Calculated properties

## LuAP (LuAlO₃) (I4/mcm)
DFT (PBEsol) results
cell volume V (20 atoms): 193.0 Å³

## Lu₆Al₂O (Fm3̄m)
TM results
volume of the conventional unit cell (36 atoms): 781.4 Å³

## LiYbCu₂P₂ (P3̄m1)
PET-OMat-S (machine-learned potential) results
conventional cell volume: 88.49 Å³
number of formula units Z: 1

## Ti₂RhSi₂ (P4/mbm)
r2SCAN+SOC results
conventional cell volume: 145.2 Å³
number of atoms in the cell: 10

## ordered CdSe₀.₂Te₀.₈ (Imm2)
DFT-LDA results
cell volume V: 638.7 Å³
number of atoms in the cell: 20

## cubic BTO
PET-MAD-S 1.6+D3(BJ) (machine-learned potential) results
conventional cell volume (Z = 1): 63.08 Å³

## V4Fe5Ge (P4/mmm)
WC results
volume of the conventional unit cell: 115.9 Å³
number of formula units Z: 1

## CuMgVO₄ (Cmcm)
DFT (r2SCAN) results
volume of the unit cell (28 atoms): 306.0 Å³

## manganese(III) fluoride (MnF₃) (Pm3̄m)
optB88-vdW results
cell volume V: 56.27 Å³
number of atoms in the cell: 4

## Hg₂Cd₂S₂TeSe (P4/mmm)
DFT (PBEsol) results
cell volume V: 180.7 Å³
number of formula units Z: 1
volume per atom: 22.59 Å³

## BaSrPtSi (R3m)
PET-MAD-S 1.6 (machine-learned potential) results
cell volume (hexagonal axes): 417.1 Å³
number of atoms in the cell: 12
volume per atom: 34.76 Å³

## K4CuP2S8 (P-1)
r2SCAN+rVV10 results
cell volume: 376.8 Å³
number of formula units Z: 1

## NaAg₂YCl₆ (R3̄)
r2SCAN+rVV10 results
cell volume V (hexagonal axes): 749.1 Å³
number of formula units Z: 3

## ScHfCS (P3̄m1)
DFT (r2SCAN) results
unit-cell volume: 120.9 Å³
number of atoms in the cell: 8
volume per atom: 15.11 Å³

## PuRu₃B₂ (P6/mmm)
MS-PBEl results
unit-cell volume (Z = 1): 77.01 Å³

## Ti₄NbCu₃ (P4/mmm)
DFT (r2SCAN) results
remark: doubtful
conventional cell volume (8 atoms): 121.5 Å³

## Ca4Co3Ir3Pb2 (R-3m)
DFT (PBEsol) results
volume of the conventional unit cell (hexagonal axes): 671.8 Å³
number of formula units Z: 3
volume per atom: 18.66 Å³

## barium platinate (BaPtO₃) (P6₃/mmc)
vdW-DF3-opt2 results
cell volume V: 152.7 Å³
number of atoms in the cell: 10

## ErHfC₄ (Pmmm)
DFT (PBEsol) results
volume of the unit cell: 60.24 Å³
number of formula units Z: 1

## Ba₂O (P4/nmm)
DFT (r2SCAN) results
cell volume: 250.0 Å³
number of formula units Z: 2

## CaFeSi2O6 (C2/c)
vdW-DF-cx results
unit cell volume: 442.4 Å³
number of formula units Z: 4

## chalcopyrite CuBS₂
HSE06+D3 results
cell volume: 218.9 Å³
number of formula units Z: 4

## Au₂AgCd (P4/mmm)
DFT (r2SCAN) results
unit cell volume (4 atoms): 72.26 Å³

## ZnNiP₂S₆ (C2)
r2SCAN+rVV10 results
cell volume V (20 atoms): 383.2 Å³
volume per atom: 19.16 Å³

## Hf₆NiPt (Pm3̄)
r2SCAN+rVV10 results
conventional cell volume (8 atoms): 151.3 Å³

## Ga₂AlSb₃ (P3m1)
DFT (PBE) results
unit cell volume: 360.7 Å³
number of atoms in the cell: 12

## RuBi₂FeO₆ (C2/m)
DFT (PBEsol) results
cell volume V: 242.3 Å³
number of formula units Z: 2

## TaTiIr₂ (P4/mmm)
MACE-MPA-0 (machine-learned potential) results
cell volume V (4 atoms): 61.77 Å³

## SnBeSe2 (R-3m)
MACE-MPA-0 (machine-learned potential) results
conventional cell volume (hexagonal axes, 12 atoms): 244.8 Å³
volume per atom: 20.40 Å³

## pentaniobium trisilicide (Nb₅Si₃) (I4/mcm)
SCAN results
cell volume V: 513.3 Å³
number of atoms in the cell: 32

## RhAl₂ (Fm3̄m)
MACE-MPA-0 (machine-learned potential) results
conventional cell volume: 202.1 Å³
number of formula units Z: 4

## zinc-blende SiGe (F-43m)
PET-OMAD-S (machine-learned potential) results
unit cell volume: 169.6 Å³
number of formula units Z: 4